DFT results

With PET-MAD-S 1.6 (machine-learned potential), we obtain for orthorhombic cesium cadmium bromide (Cs₂CdBr) [No. 63] a volume of the conventional unit cell of 823.2 Å³ and a number of atoms in the cell of 16.

Calculations on tetragonal cobalt nickel silicide (CoNiSi₂) [No. 123] with PBEsol yield a volume of the conventional unit cell (4 atoms) of 42.93 Å³.

With r2SCAN, we obtain for AuIn2 [Fm-3m] a volume of the conventional unit cell (12 atoms) of 283.9 Å³ and a volume per atom of 23.66 Å³.

With MACE-MPA-0 (machine-learned potential), we obtain for RhO2 [P42/mnm] a volume of the conventional unit cell of 65.55 Å³ and a number of formula units Z of 2.

With optB86b-vdW, we obtain for tetragonal rubidium silver carbide (RbAgC₂) [No. 123] a volume of the conventional unit cell of 104.4 Å³ and a number of atoms in the cell of 4.

Calculations on monoclinic cobalt rhodium antimonide (Co₂RhSb₃) [No. 10] with r2SCAN+rVV10 yield a volume of the conventional unit cell of 1344 Å³, a number of atoms in the cell of 72 and a volume per atom of 18.67 Å³.

Calculations on Li4TiO4 [Fmm2] with r2SCANh yield a volume of the conventional unit cell of 358.9 Å³, a number of formula units Z of 4 and a volume per atom of 9.970 Å³.

With r2SCAN, we obtain for monoclinic Mo1 Ni2 Ru2 Si6 Ta1 [No. 8] a volume of the conventional unit cell of 356.6 Å³ and a number of formula units Z of 2.

Calculations on Hg2NbCl5 [I4mm] with r2SCAN+rVV10 yield a volume of the conventional unit cell (16 atoms) of 452.3 Å³.

Calculations on monoclinic As3 B1 Ga3 N1 [No. 8] with PET-MAD-S 1.6 (machine-learned potential) yield a volume of the conventional unit cell (16 atoms) of 280.7 Å³.

Calculations on cubic C7 Si1 [No. 215] with PBEsol yield a volume of the conventional unit cell of 54.58 Å³ and a number of atoms in the cell of 8.

Calculations on AuRhS2 [R-3m] with r2SCAN yield a volume of the conventional unit cell (hexagonal axes) of 227.8 Å³, a number of atoms in the cell of 12 and a volume per atom of 18.98 Å³.

With PET-OMat-S (machine-learned potential), we obtain for cubic AlSb (aluminium antimonide) [No. 216] a volume of the conventional unit cell of 241.8 Å³, a number of atoms in the cell of 8 and a volume per atom of 30.23 Å³.

Calculations on Mg2AsBr [R3m] with PET-OMat-S+D3(BJ) (machine-learned potential) yield a volume of the conventional unit cell (hexagonal axes, 12 atoms) of 334.8 Å³ and a volume per atom of 27.90 Å³.

With r2SCAN, we obtain for monoclinic barium lanthanum neptunium oxide (Ba₃LaNp₂O₉) [No. 8] a volume of the conventional unit cell of 526.8 Å³ and a number of formula units Z of 2.

Calculations on tetragonal strontium silver silicide (SrAg₂Si₂) [No. 139] with PBEsol yield a volume of the conventional unit cell (10 atoms) of 195.5 Å³.

With r2SCAN+rVV10, we obtain for monoclinic In1 P2 S7 Tl2 [No. 12] a volume of the conventional unit cell (Z = 4) of 1189 Å³.

Calculations on FeCo3 [Pmmn] with PET-OMat-S (machine-learned potential) yield a volume of the conventional unit cell (Z = 4) of 176.2 Å³.

Calculations on Sr2CaInN [P4/mmm] with MACE-MPA-0 (machine-learned potential) yield a volume of the conventional unit cell of 142.9 Å³ and a number of atoms in the cell of 5.

Calculations on fcc indium metal with PBEsol yield a volume of the conventional unit cell (4 atoms) of 101.1 Å³.

With PBEsol, we obtain for Ir3Sn2Pb [R32] a volume of the conventional unit cell (hexagonal axes) of 709.3 Å³ and a number of atoms in the cell of 36.

With r2SCAN, we obtain for tetragonal sodium vanadium phosphide (Na₂VP₂) [No. 115] a volume of the conventional unit cell of 102.6 Å³, a number of formula units Z of 1 and a volume per atom of 20.51 Å³.

With PBEsol, we obtain for rhombohedral neodymium thallium selenide (NdTlSe₂) [No. 166] (remark: not the ground state) a volume of the conventional unit cell (hexagonal axes, 12 atoms) of 350.2 Å³ and a volume per atom of 29.19 Å³.

Calculations on orthorhombic intermetallic TiTa₂RhAl₈ [No. 25] with r2SCAN yield a volume of the conventional unit cell of 184.7 Å³ and a number of formula units Z of 1.